formula	space group	case	method	remark	result
(11-21) Rh3AlBi2 surface	P6_3/mcm	-	DFT (r2SCAN)	-	E_surf 0.82 J m-2
TmAcNpO6	P-31c	-	r²SCAN shifted to the HSE06 gap	-	real part of the refractive index at 589 nm with the electric field perpendicular to c 2.05; refractive index n in the crystallographic c direction at λ = 589 nm 1.93
Cs3BAs2	C2/c	holes	r²SCAN with spin–orbit coupling	-	thermopower S with 1e+18 carriers/cm³ at 900 K 792 μV/K; thermopower S with 1e+19 carriers/cm³ at 900 K 594 μV/K; thermopower S with 1e+20 carriers/cm³ at 900 K 396 μV/K; thermopower S with 1e+21 carriers/cm³ at 900 K 199 μV/K
Ca3Cu4Zn2	C2/m	-	DFT (r2SCAN)	-	width of the hyperbolic frequency range 0.00 eV; average interband contribution to Im(ε) in the 800–2500 nm range 36
Ga5AlAs6	P31m	neutral As vacancy (site 1 of 3), 36-atom cell, from the pure elements	DFT (r2SCAN)	-	defect formation energy 3.85 eV
FrRb2At3	P-3m1	-	r²SCAN+rVV10 shifted to the HSE06 gap	-	zero-frequency electronic refractive index 1.79; high-frequency dielectric constant 3.20; refractive index at a wavelength of 589 nm 1.84; double refraction at long wavelengths 0.005; birefringence Δn at 589 nm 0.006; V-number 20
BaSbF7	P-1	-	DFT (r2SCAN)	-	E_hull 0.0 meV atom⁻¹; cohesion energy 4.33 eV/atom; mass density 4.88 g/cm^3; formation enthalpy with spin-orbit coupling -3.132 eV/atom
Pm-3n Nb3Sn(100) on P21 HfZrO4(001) [ferroelectric hafnia (100)]	-	-	r²SCAN+rVV10 with HSE06 band edges	this method failed a lab check: a barrier's change between two metals on one substrate	φBn 1.12 eV; φBp 4.60 eV
NdZn	Pm-3m	-	DFT (r2SCAN)	-	average net Bader charge per Nd atom 1.12 e; average net Bader charge per Zn atom -1.12 e
LaCeI4	P2/m	-	r²SCAN+rVV10	-	E_f -1.54 eV/atom
CdPbGeO4	Pmc21	+1.6% biaxial strain in the (100) plane, other dimensions held	DFT (PBEsol)	-	lowest zone-center optical phonon frequency (negative if imaginary) 55.81 1/cm
chalcopyrite CdSiSb2	-	Al on the Si site (Al_Si), in the growth environment that most promotes this defect	r²SCAN+rVV10 with HSE06 band edges	-	midgap formation energy -0.26 eV
Pd(SeO3)2	P2_1/c	-	DFT (r2SCAN)	-	high-frequency dielectric constant 5.50; ionic dielectric constant 3.51; refractive index 2.35; birefringence Δn 0.303; reflectivity below the band gap 0.162; clamped-ion polarisability 18.6 Å³ per formula unit
Sr5B4TeO14	P4/mnc	-	DFT (r2SCAN)	-	vibrational contribution to the free energy at 50 K 85 meV atom⁻¹; vibrational contribution to the free energy at 100 K 83 meV atom⁻¹; vibrational contribution to the free energy at 200 K 72 meV atom⁻¹; vibrational contribution to the free energy at 298 K 55 meV atom⁻¹; vibrational contribution to the free energy at 600 K -31 meV atom⁻¹; vibrational contribution to the free energy at 1000 K -197 meV atom⁻¹
Y3Pd2Au3	P-62m	-	DFT (r2SCAN)	-	B0 99 GPa
CsInBr2	R-3m	+2.25% biaxial strain in the (0001) plane	DFT (PBEsol)	-	lowest zone-center optical phonon frequency (negative if imaginary) 29.43 1/cm; direction-averaged optical dielectric constant 3.786; directionally averaged long-wavelength refractive index 1.946; birefringence (ne − no) -0.127
Zn2PdO4	Imma	hole transport	r²SCAN with spin–orbit coupling	The undoped crystal's own electrons and holes change the coefficient by 10 μV/K or more up to 10¹⁸ per cm³ at 300 K, up to 10²⁰ at 600 K and up to 10²⁰ at 900 K, and the second set's often at heavier doping and lower temperature too. Those values, of which some even have their sign reversed, hang on the gap, and on giving electrons and holes the same relaxation time. r2SCAN usually makes a gap too narrow. HSE06 gives these bands a gap of 1.53 eV	thermopower S with 1e+18 carriers/cm³ at 300 K 438 μV/K; thermopower S with 1e+19 carriers/cm³ at 300 K 374 μV/K; thermopower S with 1e+20 carriers/cm³ at 300 K 189 μV/K; thermopower S with 1e+21 carriers/cm³ at 300 K 61 μV/K
CuSCN	P63mc	(21-30) surface, ending in CuSCN over CuSCN, from the bulk band edges	hybrid DFT (HSE06)	-	E_vac − E_CBM 2.35 eV
C14H10F2N2	P21/c	-	r²SCAN+rVV10	-	E_hull 338 meV atom⁻¹; cohesion energy 5.19 eV/atom; mass density 1.52 g/cm^3
RbH2PO2	Pnma	hole transport	r²SCAN with spin–orbit coupling	The holes are so heavy that they may hop rather than move in bands, which the calculation assumes	peak thermoelectric power factor per relaxation time at 300 K 14 ×10¹⁰ W/(m K² s); peak thermoelectric power factor per relaxation time at 600 K 14 ×10¹⁰ W/(m K² s); peak thermoelectric power factor per relaxation time at 900 K 13 ×10¹⁰ W/(m K² s)
Mg2Zn3Ga	Cm	-	DFT (r2SCAN)	-	450 nm reflectance 78 %; 550 nm reflectance 74 %; 633 nm reflectance 65 %; 650 nm reflectance 64 %
SrPdWO6	P312	at 300 K	DFT (r2SCAN)	-	frequency at which the normalised accumulated lattice thermal conductivity reaches 50% 60 1/cm; frequency at which the normalised accumulated lattice thermal conductivity reaches 90% 148 1/cm
(010) Zn3CrN4 surface	Pmn2_1	spin-paired calculation	DFT (r2SCAN)	-	E_surf 1.04 J m-2
PtSi2	Fm-3m	at the lattice parameters of NiSi2	WC	-	theoretical band gap Eg 0.00 eV
K2MgH4	I4/mmm	Na on the K site (Na_K)	r²SCAN with HSE06 band edges	-	unpaired electron number in the q = +2 state 0.00; unpaired electron number in the q = 0 state 0.00; unpaired electron number in the q = -1 state 1
(010) HfTa3Co2 surface	Fmm2	spin-paired calculation	DFT (r2SCAN)	-	E_surf 2.72 J m-2
Cr2AlC MAX phase	P6_3/mmc	isolated Bi impurity	DFT (r2SCAN)	it replaces Al; with a chemical potential of -0.51 eV for the replaced atom	enthalpy of dissolution of the solute from its elemental form 1.93 eV
Zr3PdNi3P4	Pm	at the lattice parameters of Zr3PdNi3As4	PBEsol+DMFT	-	theoretical band gap Eg 0.00 eV
Hf2ON2	P1	native O interstitial (O_i), in the growth environment that most promotes this defect	r²SCAN with HSE06 band edges	-	midgap formation energy 2.05 eV
chalcopyrite MgSnSb2	-	-	r²SCAN+rVV10	-	aa component of the lattice thermal conductivity tensor at 300 K (BTE with r2SCAN force constants) 7.88 W/m·K; κph(300 K) parallel to b from the Peierls–Boltzmann equation at the r²SCAN level 7.88 W/m·K; lattice thermal conductivity along the c axis at 300 K (BTE, r2SCAN) 7.93 W/m·K; κ-weighted median phonon MFP (r2SCAN, BTE, 300 K) 325.9 nm; κL (avg., isotopically pure, 300 K, r2SCAN-BTE) 8.01 W/m·K; τ_4ph⁻¹/τ_tot⁻¹ for heat-carrying modes (r2SCAN-BTE, T = 300 K) 19.2 %
Bi4Ti4O13Se	I-4	-	r²SCAN+rVV10	-	atomic volume 14.2 Å³/atom
Na3Pu4O12	P-1	-	DFT (r2SCAN)	-	E_hull 100 meV atom⁻¹; cohesion energy 5.35 eV/atom; mass density 7.32 g/cm^3; formation enthalpy with spin-orbit coupling -2.777 eV/atom